| formula | symmetry | functional | result |
|---|---|---|---|
| MgCdSe2 | P-4m2 | optB88-vdW | cell volume V 113.3 Å³; number of formula units Z 1 |
| VNb$_3$ | Fm$\bar{3}$m | PBEsol | cell volume 262.5 Å³; number of atoms in the cell 16 |
| Ba2SrZn3 | P4/mmm | r2SCAN | unit cell volume (Z = 1) 193.1 Å³ |
| Tl$_2$HSBr | P2$_1$/m | r2SCAN | unit cell volume 271.9 Å³; number of formula units Z 2 |
| Au$_4$Nb | I4/m | PBEsol | volume of the unit cell 169.5 Å³; number of formula units Z 2 |
| Ga$_2$Te$_3$ | Cm | r2SCAN+rVV10 | cell volume V (20 atoms) 624.8 Å³ |
| Zn$_5$Pd$_6$Zr | Cmmm | r2SCAN | unit cell volume (Z = 2) 352.6 Å³ |
| K$_3$Mo$_4$O$_{13}$F·3H$_2$O | P$\bar{1}$ | r2SCAN | unit cell volume (Z = 2) 784.2 Å³ |
| CaBi3 | Pm-3m | PBEsol | volume of the unit cell (Z = 1) 118.8 Å³; volume per atom 29.69 Å³ |
| half-Heusler PtScSb | - | PET-OMAD-S (machine-learned potential) | cell volume V (Z = 4) 251.4 Å³; volume per atom 20.95 Å³ |
| Ga$_3$AlIn$_2$Sb$_2$As$_4$ | C2 | r2SCAN | unit-cell volume (Z = 2) 639.6 Å³; volume per atom 26.65 Å³ |
| Cd$_4$Mg$_3$Se$_7$ | R3m | r2SCAN | cell volume V (hexagonal axes) 1166 Å³; number of formula units Z 3 |
| Zr$_5$Ba$_{11}$Sb$_6$O$_{33}$ | R3m | r2SCAN | volume of the unit cell (hexagonal axes) 2501 Å³; number of formula units Z 3 |
| Tl3InCl6 | P21/c | r2SCAN+rVV10 | unit-cell volume 586.6 Å³; number of formula units Z 2 |
| Mg$_2$Hg$_2$S$_3$Se | Pmm2 | PBEsol | volume of the unit cell 197.6 Å³; number of formula units Z 1 |
| TiLiKN$_2$ | P$\bar{4}$m2 | PBEsol | cell volume 75.32 Å³; number of atoms in the cell 5 |